DFT results

Task: estimate the r²SCAN+rVV10 result for the (101) surface of ZrSnS (P4/nmm).
Answer: E$_{surf}$ 0.6 J m⁻²

Task: estimate the DFT (r2SCAN) result for the (20$\bar{1}$) surface of Mg$_2$TeO$_5$ (C2/c).
Answer: E$_{surf}$ 1.4 J m⁻²

Task: estimate the hybrid DFT (HSE06) result for the (311) surface of L12 NbRu$_3$ (film thickness 5.8 Å) (remark: doubtful: it includes the strain energy of another functional's geometry).
Answer: E$_{surf}$ 3.0 J m⁻²

Task: estimate the DFT (r2SCAN) result for the (001) surface of Cu$_2$CdSiTe$_2$S$_2$ (Fmm2) (remark: may be polar).
Answer: E$_{surf}$ 0.7 J m⁻²

Q: What does DFT (r2SCAN) give for the (100) surface of Cd$_3$Zn$_3$S$_4$Se$_2$ (C2) (film thickness 18.1 Å)?
A: The E$_{surf}$ is 0.4 J m⁻².

Q: What does r²SCAN+D4 give for the (114) surface of tetragonal scheelite BiVO$_4$ (remark: perhaps lowered by a distortion)?
A: The E$_{surf}$ is 0.7 J m⁻².

Q: What does DFT (r2SCAN) give for the (2$\bar{1}$$\bar{1}$3) surface of Hf$_6$ON (R$\bar{3}$)?
A: The E$_{surf}$ is 2.0 J m⁻².

Task: estimate the DFT (r2SCAN) result for the (110) surface of ScP$_3$O$_9$ (Cc) (remark: may be polar).
Answer: E$_{surf}$ 1.5 J m⁻²